tetragonal InNiSb2 (P-4m2); GGA-PBEsol; cell volume (Z = 1) 109.5 Å³; volume per atom 27.37 Å³
VO2 (Fm-3m); CHGNet 0.3.0 (machine-learned potential); conventional cell volume (12 atoms) 111.2 Å³
CaTa2Ir2 (I4/mmm); r²SCAN; unit cell volume (10 atoms) 205.6 Å³
tetragonal CdKO4P (I-4); r²SCAN; cell volume V 250.8 Å³; number of atoms in the cell 14
V2Cr2Al5 (Immm); r²SCAN (remark: doubtful); volume of the unit cell (18 atoms) 268.4 Å³
rhombohedral InSSc2 (R-3m); r2SCAN+rVV10; unit cell volume (hexagonal axes) 247.8 Å³; number of atoms in the cell 12; volume per atom 20.65 Å³
rhombohedral GeSnTe2 (R-3m); r²SCAN; unit cell volume (hexagonal axes) 764.2 Å³; number of formula units Z 6
SrLaAg2Pb2 (P-3m1); GGA-PBEsol; cell volume (Z = 1) 165.1 Å³
orthorhombic CGeV3 (Cmcm); r²SCAN; conventional cell volume 237.8 Å³; number of formula units Z 4
tetragonal GeMgO6Te (P42nm); r²SCAN; unit cell volume 185.0 Å³; number of atoms in the cell 18
orthorhombic GeOSe2Sr (P212121); r²SCAN; volume of the unit cell (Z = 4) 498.3 Å³
tetragonal LaNi2O4 (I41/a); r²SCAN; volume of the conventional unit cell 325.3 Å³; number of formula units Z 4; volume per atom 11.62 Å³
K4F3Br (Pmmm); r²SCAN; cell volume V 189.2 Å³; number of formula units Z 1
tetragonal BiCmO2Cl2 (P4mm); r²SCAN; volume of the conventional unit cell (6 atoms) 110.3 Å³
cubic LaN2 (Fm-3m); r²SCAN; volume of the unit cell (12 atoms) 198.0 Å³
GaAlSb2 (R3m); RPBE+D3; volume of the conventional unit cell (hexagonal axes) 356.2 Å³; number of formula units Z 3
CaLaCu2O5 (P4/mmm); r²SCAN; unit cell volume (9 atoms) 103.4 Å³
monoclinic WZr5 (C2/m); GGA-PBEsol; conventional cell volume 250.8 Å³; number of atoms in the cell 12; volume per atom 20.90 Å³
Pb3SSeTe (Imm2); r²SCAN; volume of the conventional unit cell (Z = 2) 364.0 Å³
cubic AlAs (Pa-3); GGA-PBEsol; cell volume V 334.1 Å³; number of formula units Z 8
rhombohedral CdCoO6Tc2 (R3); r2SCAN+U; unit cell volume (hexagonal axes, 30 atoms) 347.7 Å³
monoclinic Al2MoTi2 (C2/m); GGA-PBEsol; cell volume (Z = 2) 156.1 Å³
orthorhombic F4MnZn (Cmmm); r2SCAN+U; unit-cell volume 148.1 Å³; number of formula units Z 2
gamma′-Fe4N (Pm-3m); r²SCAN; unit cell volume (Z = 1) 54.50 Å³